First-principles data

Crystal & Symmetry & Case & Functional & Remark & Result \\
\hline
HoMo$_{6}$Se$_{8}$ & R$\bar{3}$, rhombohedral & - & DFT-r2SCAN & - & modulus of rigidity 39.2 GPa; modulus of elasticity 101 GPa; lateral contraction ratio ν 0.29; crystal density 7.42 g/cm³; bulk modulus (K) 77.3 GPa; universal anisotropic index 1.2 \\
zinc-blende SiGe & F$\bar{4}$3m, cubic & hydrogen interstitial defect, alloy in an ordered configuration & DFT-HSE06 & shallow levels aren't counted & maximum stable charge 1 e; lowest stable charge state -1 e \\
RhCo$_{5}$Ir$_{3}$ & Imm2, orthorhombic & - & DFT-r2SCAN & - & magnetization M 1.3 μB/atom \\
PtHfIrO$_{6}$ & Pmn2$_{1}$, orthorhombic & - & DFT-r2SCAN & - & formation energy from the elements -1.8 eV per atom \\
Pnnm FeSe$_{2}$(101) on top of P$\bar{4}$m2 InGaAs$_{2}$(001) [zincblende (100)] & - & - & r2SCAN+rVV10 & - & work of separation W$_{sep}$ 0.90 J m⁻²; shortest interfacial contact distance 2.50 Å; interfacial dipole 0.32 eV \\
ZrZnSb$_{2}$ & Amm2, orthorhombic & - & PET-OMat-S (machine-learned potential) & - & formation energy from the elements -0.4 eV per atom \\
SrCaCdAs2 & Cmc21 & - & r2SCAN+rVV10 & - & electron effective mass 0.18 m₀ \\
GeP & R$\bar{3}$m, rhombohedral & - & r2SCAN+rVV10 & - & N(E$_{F}$) 0.032 per eV per atom \\
K$_{3}$LiV$_{2}$F$_{9}$ & C2/m, monoclinic & - & DFT-HSE06 & - & calculated bandgap 0.0 eV \\
Ba$_{2}$O(OH)$_{2}$ & C2/m, monoclinic & - & r2SCAN shifted to the HSE06 gap & - & real part of the refractive index for E ∥ c at 589 nm 1.79; refractive index along a* (λ = 589 nm) 1.84; refractive index n along [010] at λ = 589 nm 1.84 \\
K3Al(PO4)2 & C2/m & - & DFT-r2SCAN & - & occupation n_2p per O atom 5.1; centroid of the occupied O 2p PDOS (E$_{VBM}$ = 0) -2.70 eV \\
ZnBeTe$_{2}$ & P$\bar{4}$m2, tetragonal & - & DFT-r2SCAN & - & crystal density 5.36 g/cm³; formation energy with respect to competing phases 19 meV per atom; atomization energy per atom 2.95 eV per atom \\
Sr6SeS5 & C2/m & S on Se's site, in the growth that favours it most & r2SCAN+rVV10 with HSE06 band edges & - & energy of defect formation with the Fermi level at the gap centre -0.03 eV \\
TlMnRhSe$_{3}$ & Cmcm, orthorhombic & - & DFT-r2SCAN & - & energy above the convex hull 77 meV per atom; atomization energy per atom 3.63 eV per atom; crystal density 7.25 g/cm³; ΔH$_{f}$ (incl. SOC) -0.551 eV per atom \\
Ti6AuSn & Pm-3 & - & DFT-r2SCAN & - & mean atomic volume 17 Å^3/atom \\
Ga$_{3}$AlN$_{4}$ & P$\bar{4}$3m, cubic & - & DFT-r2SCAN & - & (∂E$_{g}$/∂T)_V at room temperature -0.31 meV/K; fixed-lattice el-ph contribution to ΔE$_{g}$(ZPR) -230 meV; constant-volume vibrational band-gap renormalisation at room temperature -279 meV \\